First-principles data

Formula	Symmetry	Theory	Remark	Magnetic moment per formula unit [μB]
PtIrRhNi	P4mm, tetragonal	DFT (r2SCAN)	-	0.00
Hf₄AsN₄Cl₂	R3̄m, rhombohedral	r2SCAN+rVV10	-	0.00
O₂PdF₅	P1, triclinic	r2SCAN+rVV10	-	0.99
Au₃Sr₇	P6₃mc, hexagonal	DFT (r2SCAN)	-	0.00
Li2PdNbO2	P-6m2	DFT (r2SCAN)	-	0.00
Fe₂O₅	C2/m, monoclinic	PBEsol+SOC	not the ground state	3.69
CuMgNaF₆	P312, trigonal	r2SCAN+SOC	other calculations of this phase find no net moment	2.00
MoMgLaKO₆	P2₁/m, monoclinic	DFT (r2SCAN)	-	0.00